LuScPCl (space group R3m, no. 160) | PBEsol | unit-cell volume (hexagonal axes): 236.7 Å³ | number of atoms in the cell: 12 | volume per atom: 19.72 Å³
PtNiSi2 (space group Pmn2_1, no. 31) | PBE | volume of the conventional unit cell (Z = 2): 111.1 Å³
ZrRhAs (space group F-43m, no. 216) | r²SCAN | unit-cell volume (12 atoms): 224.2 Å³
ThBi (space group Pm-3m, no. 221) | optB86b-vdW | unit-cell volume: 59.99 Å³ | number of atoms in the cell: 2
B2O3 (space group R3m) | r²SCAN | unit cell volume (hexagonal axes, Z = 9): 641.7 Å³
CeCu2P2 (space group P-3m1, no. 164) | r²SCAN | volume of the conventional unit cell (5 atoms): 86.75 Å³
Nb2Pd3Pt3 (space group C222) | PBEsol | volume of the conventional unit cell: 242.9 Å³ | number of formula units Z: 2
Zn7P10 (space group Fdd2, no. 43) | r²SCAN | cell volume (Z = 8): 2445 Å³
TiTa7 (space group P4/mmm, no. 123) | EAM (force field) | volume of the unit cell: 143.7 Å³ | number of atoms in the cell: 8 | volume per atom: 17.96 Å³
ordered ZnS0.75Se0.25 (space group P3m1, no. 156) | MACE-MPA-0 (machine-learned potential) | cell volume V: 337.3 Å³ | number of atoms in the cell: 16 | volume per atom: 21.08 Å³
ditellurium bromide (Te2Br) (space group Cm, no. 8) | r²SCAN+rVV10 | unit-cell volume (12 atoms): 413.2 Å³
CuAl (space group Pnma, no. 62) | r²SCAN-L | unit cell volume (Z = 4): 110.9 Å³